Computed values

crystal  symmetry  case  method  remark  result
monoclinic Pu2HgBr6  #12  -  r²SCAN+rVV10 shifted to the HSE06 gap  -  refractive index at long wavelengths 1.92; electronic permittivity 3.68; refractive index at 589 nm 2.11; birefringence at long wavelengths 0.075; birefringence at 589 nm 0.184; onset of direct absorption at 1 per μm 2.10 eV
orthorhombic ZnGdCsSe3  #63  -  r²SCAN+rVV10  -  isochoric specific heat at 298 K 0.244 J/(g K)
a-Ga26Ge40Se34 (at.%)  -  -  r²SCAN with HSE06's shift  a learned potential made the glass  refractive index at 1550 nm 3.691
WMnP  Pnma  -  r²SCAN  -  field gradient Vzz (P) 1.42 ×10²¹ V/m²; field gradient's asymmetry (P) 0.83
cubic AlRu2W(110)  #225  10.7 Å slab  vdW-DF-cx  -  density of states within about 0.2 eV of the Fermi level 0.598 states/eV per atom
trigonal MoSnW2S8  #156  -  r²SCAN+rVV10  -  volume 19.1 Å³ per atom
orthorhombic Y2Se3  #70  hafnium substitutional on yttrium, 16g position, fractional coordinates 0.12, 0.12, 0.04, growth environment where the defect forms most readily  r²SCAN+rVV10 with HSE06 band edges  -  formation energy with Fermi level at valence band top (charge +1) -1.55 eV; formation energy with Fermi level at valence band top (charge 0) 0.50 eV
triclinic C6H23N3NiO7S  #2  -  rVV10  -  net magnetic moment 0.05 μB per atom
monoclinic LiRbSO4  #14  -  r²SCAN  -  rms displacement along one axis at 298 K (Rb) 0.148 Å; rms displacement along one axis at 298 K (Li) 0.131 Å; rms displacement along one axis at 298 K (S) 0.110 Å; rms displacement along one axis at 298 K (O) 0.157 Å
orthorhombic ScYSe3  #62  -  r²SCAN  -  formation energy -2.06 eV per atom
monoclinic CsSbCl4  #12  -  HSE06  -  calculated least direct gap 4.64 eV; calculated band gap with spin-orbit coupling 4.24 eV; calculated least direct gap with spin-orbit coupling 4.49 eV
cubic Ir2HgS4  #227  -  r²SCAN  -  calculated least direct gap with spin-orbit coupling 1.12 eV
orthorhombic Ti2GeSi3  #20  -  r²SCAN  -  mean on site force constant (Ti) 218 N/m; mean on site force constant (Ge) 145 N/m; mean on site force constant (Si) 132 N/m
MoIr3Co2  P-6m2  -  r²SCAN  -  net magnetic moment 0.75 μB per atom
hexagonal AlPdMg2  #194  -  OFR2  -  formation energy -0.49 eV per atom
ScNi2B2C  I4/mmm  -  r²SCAN with the coupling to phonons  -  Sommerfeld coefficient γ in r2SCAN 19.16 mJ/(mol K²)